Formula  Space group  Case  Functional  Mean surface energy of the equilibrium shape [J/m²]  Share of the equilibrium shape on its main form of face [%]  Elongation of the equilibrium shape  Share of the equilibrium shape on {001} [%]
YbHCl  P4/nmm, no. 129  face: (0 0 1)  r2SCAN  0.31  65  1  65